Task: estimate the r2SCAN+rVV10 result for Cs2NaAmCl6 in Fm-3m.
Answer: cell volume V (Z = 4) 1247 Å³

Task: estimate the r2SCAN+D3(BJ) result for AlGa3P3As in Amm2.
Answer: unit cell volume 330.2 Å³ and number of formula units Z 2

Q: What does r2SCAN+D3(BJ)-ATM give for AlSr2BaO4F in I4/mcm?
A: The unit cell volume is 528.9 Å³, the number of formula units Z is 4 and the volume per atom is 14.69 Å³.

Q: What does r²SCAN give for RbC2O4F in Pmc21?
A: The volume of the unit cell (16 atoms) is 282.9 Å³ and the volume per atom is 17.68 Å³.

Task: estimate the PET-MAD-S 1.6 (machine-learned potential) result for SnBaF6 in R-3m.
Answer: unit cell volume (hexagonal axes, Z = 3) 363.2 Å³ and volume per atom 15.13 Å³

Task: estimate the r²SCAN result for PtIr3Gd2Si4 in P-4m2.
Answer: volume of the conventional unit cell (Z = 1) 166.2 Å³ and volume per atom 16.62 Å³

Q: What does GGA-PBE give for SrAu2As2 in P4/nmm?
A: The conventional cell volume (Z = 2) is 228.2 Å³.

Q: What does HSE06 give for HgZnTe2 in Pna21?
A: The unit cell volume is 511.4 Å³ and the number of atoms in the cell is 16.

Q: What does r2SCAN+U give for FeFrF3 in C2221?
A: The volume of the unit cell is 700.4 Å³ and the number of atoms in the cell is 40.

Q: What does r²SCAN give for ZnCdSe2 in I-42d?
A: The volume of the unit cell is 409.3 Å³ and the number of formula units Z is 4.

Task: estimate the vdW-DF2 result for zinc-blende BeSe.
Answer: unit cell volume (8 atoms) 146.1 Å³

Task: estimate the optB86b-vdW result for K2NbOBr5 in Imm2.
Answer: unit-cell volume 534.2 Å³ and number of formula units Z 2

Q: What does SG4 give for TaN in P-62m?
A: The cell volume is 67.30 Å³ and the number of formula units Z is 3.

Task: estimate the r²SCAN result for Eu5SiO4Cl6 in C2/c.
Answer: unit cell volume (64 atoms) 1341 Å³ and volume per atom 20.96 Å³

Task: estimate the PBE+D3(BJ) result for WMoS3Se in P3m1.
Answer: volume of the unit cell 107.3 Å³ and number of atoms in the cell 6

Q: What does PBE+D3 give for Ba3Sr2CdO6 in Pmmm?
A: The volume of the conventional unit cell (12 atoms) is 224.7 Å³ and the volume per atom is 18.73 Å³.